BaMgZnGa in R3m was studied in DFT-r2SCAN, where its λ_dip (reflectance) equals 540 nm and its reflectivity at the dip wavelength equals 49 %. Within r2SCAN+rVV10, SrLa4Te5 in I4/mmm, No. 139 is found to have a λ_dip (reflectance) of 510 nm and a reflectivity at the dip wavelength of 10 %. Ni3Zn5 in I4/mmm, No. 139 was studied in DFT-r2SCAN, where its λ_dip (reflectance) equals 500 nm and its reflectivity at the dip wavelength equals 40 %. Within DFT-r2SCAN, HfTa5 in Cmmm, No. 65 is found to have a λ_dip (reflectance) of 500 nm and a reflectivity at the dip wavelength of 35 %. Within DFT-r2SCAN, Ca3Mg2In3 in Immm, No. 71 is found to have a λ_dip (reflectance) of 720 nm and a reflectivity at the dip wavelength of 60 %. Within DFT-r2SCAN, LaCo2GeB in I4mm, No. 107 is found to have a λ_dip (reflectance) of 530 nm and a reflectivity at the dip wavelength of 40 %. Within DFT-r2SCAN, BaRh2SnP in I4mm, No. 107 is found to have a λ_dip (reflectance) of 460 nm and a reflectivity at the dip wavelength of 38 %. Sc3AgAl3Si2 in P-62m, No. 189 was studied in DFT-r2SCAN, where its λ_dip (reflectance) equals 390 nm and its reflectivity at the dip wavelength equals 47 %. La3Ni3Bi4 in I-43d was studied in DFT-r2SCAN, where its λ_dip (reflectance) equals 410 nm and its reflectivity at the dip wavelength equals 42 %. TaRhZn in P63/mmc, No. 194 was studied in DFT-r2SCAN, where its λ_dip (reflectance) equals 630 nm and its reflectivity at the dip wavelength equals 56 %. Within DFT-r2SCAN, NiCu2Zn in P4/mmm, No. 123 is found to have a λ_dip (reflectance) of 670 nm and a reflectivity at the dip wavelength of 62 %. Within r2SCAN+rVV10, La5SbSe4 in I4/mmm, No. 139 is found to have a λ_dip (reflectance) of 410 nm and a reflectivity at the dip wavelength of 18 %. Within DFT-r2SCAN, Mg2NiSn2 in C2/m, No. 12 is found to have a λ_dip (reflectance) of 740 nm and a reflectivity at the dip wavelength of 52 %. Within r2SCAN+rVV10, SrLaSe2 in P4/mmm, No. 123 is found to have a λ_dip (reflectance) of 510 nm and a reflectivity at the dip wavelength of 5 %. Within r2SCAN+rVV10, La8IrPt3Te4 in R-3m, No. 166 is found to have a λ_dip (reflectance) of 660 nm and a reflectivity at the dip wavelength of 21 %. Within DFT-r2SCAN, BaPd3Sn in Imma, No. 74 is found to have a λ_dip (reflectance) of 620 nm and a reflectivity at the dip wavelength of 48 %. HfTiNi2Cu2Ga2 in P-4m2 was studied in DFT-r2SCAN, where its λ_dip (reflectance) equals 520 nm and its reflectivity at the dip wavelength equals 41 %. MgTiIr4Zn2 in P4/mmm, No. 123 was studied in DFT-r2SCAN, where its λ_dip (reflectance) equals 650 nm and its reflectivity at the dip wavelength equals 48 %. Within DFT-r2SCAN, CsCl-type RhIn in Pm-3m, No. 221 is found to have a λ_dip (reflectance) of 480 nm and a reflectivity at the dip wavelength of 41 %. Within DFT-r2SCAN, Y2MgCu in Cmcm is found to have a λ_dip (reflectance) of 500 nm and a reflectivity at the dip wavelength of 50 %. Within DFT-r2SCAN, MgNi in Pm-3m, No. 221 is found to have a λ_dip (reflectance) of 420 nm and a reflectivity at the dip wavelength of 35 %. Within DFT-r2SCAN, Hf5Ru4Ag in P4/mmm, No. 123 is found to have a λ_dip (reflectance) of 440 nm and a reflectivity at the dip wavelength of 43 %. Within DFT-r2SCAN, Ag2Al5 in R-3m, No. 166 is found to have a λ_dip (reflectance) of 530 nm and a reflectivity at the dip wavelength of 78 %. Within r2SCAN+rVV10, BaCaLa2Te4 in P2/m, No. 10 is found to have a λ_dip (reflectance) of 630 nm and a reflectivity at the dip wavelength of 11 %. Within DFT-r2SCAN, Sc2CuAg in P4/mmm is found to have a λ_dip (reflectance) of 510 nm and a reflectivity at the dip wavelength of 29 %. Nb5Si in Cmmm, No. 65 was studied in DFT-r2SCAN, where its λ_dip (reflectance) equals 440 nm and its reflectivity at the dip wavelength equals 51 %. Within r2SCAN+rVV10, AgGaSe2 in Pmn21, No. 31 is found to have a λ_dip (reflectance) of 440 nm and a reflectivity at the dip wavelength of 25 %. ThRu2 in Fd-3m was studied in DFT-r2SCAN, where its λ_dip (reflectance) equals 410 nm and its reflectivity at the dip wavelength equals 56 %. Y2ScRh5Si2 in P4/mbm, No. 127 was studied in DFT-r2SCAN, where its λ_dip (reflectance) equals 420 nm and its reflectivity at the dip wavelength equals 36 %. Within DFT-r2SCAN, SrCaMg4Pt2 in Amm2 is found to have a λ_dip (reflectance) of 410 nm and a reflectivity at the dip wavelength of 46 %. Within DFT-r2SCAN, SrAg3Au in Cmcm, No. 63 is found to have a λ_dip (reflectance) of 690 nm and a reflectivity at the dip wavelength of 64 %. LaScPd in P4/nmm, No. 129 was studied in DFT-r2SCAN, where its λ_dip (reflectance) equals 470 nm and its reflectivity at the dip wavelength equals 41 %.